DFT results

Co(OH)F (R3m) | r²SCAN+U+rVV10 | E_above_hull 12 meV per atom | density ρ 3.88 g/cc
GaPdMg6 (I4/mmm, #139) | r²SCAN | palladium 4d occupation number per atom 9.6 | normalized first moment of the occupied Pd 4d projected density of states about EF -3.30 eV | gallium 4s occupation number per atom 1.7 | normalized first moment of the occupied Ga 4s projected density of states about EF -6.42 eV | gallium 4p occupation number per atom 3.5 | normalized first moment of the occupied Ga 4p projected density of states about EF -2.90 eV
C16H16N2O (P-1, #2) | r²SCAN+rVV10 | effective electron mass at 5° to the [1−10] direction 4.9 m0 | effective electron mass at 8° to the [10−1] direction 13 m0 | effective electron mass at 10° to the [111] direction 30 m0
wurtzite zinc telluride (P63mc, #186), In at the Zn position (In_Zn), in the growth environment that most promotes this defect | r²SCAN+rVV10 with HSE06 band edges (remark: further charges may be stable) | formation energy at the VBM for charge state +1 -0.53 eV | formation energy at the VBM for charge state -1 2.86 eV
Cu3Pd8 (C2/m, #12) | SevenNet-0 (machine-learned potential) | lowest zone-centre optic mode frequency (negative when imaginary) 47.27 cm^-1
Al7Ru4Sb (P1, #1), middle pair | GAM (remark: doubtful: it includes the strain energy of another functional's geometry) | pair association energy (negative favors association) -0.461 eV
Zr3Mg3N (Fd-3m, #227) | r²SCAN | formation energy per atom -0.5 eV atom⁻¹
SnGe11 (R3, #146), P at the Ge position (P_Ge) (site 2 of 7), site fraction 1/44 | GFN1-xTB (tight binding) | density of electronic states g(E) within roughly 0.4 eV on either side of the Fermi level 0.185 states/eV per atom
CdInPS (R3m), Cd on In's site, in the growth that favours it most | r²SCAN+rVV10 with HSE06 band edges | formation energy at the VBM for charge state 0 1.36 eV | formation energy at the VBM for charge state -1 1.42 eV
PtPd4MgAs (P4/mmm, #123) | r²SCAN | G 62.5 GPa | Young's modulus (Y) 166 GPa | negative ratio of transverse to axial strain 0.33 | density ρ 10.8 g/cc | bulk modulus −V(∂P/∂V) 161 GPa | universal anisotropic index 0.31
MgSc4C2Se (P-6m2, #187) | r²SCAN | average Bader volume of Sc 11.6 Å³ | average Bader volume of Mg 34.9 Å³ | average Bader volume of C 19.1 Å³ | average Bader volume of Se 25.4 Å³
MgAg2SiS4 (I-4, #82), Mg vacancy (V_Mg) | HSE (remark: further charges may be stable) | (+2/0) thermodynamic transition level below the conduction band edge 2.64 eV | (0/−1) thermodynamic transition level above the valence band edge 0.83 eV | (0/−1) thermodynamic transition level below the conduction band edge 2.10 eV | (−1/−2) thermodynamic transition level above the valence band edge 0.93 eV | (−1/−2) thermodynamic transition level below the conduction band edge 2.00 eV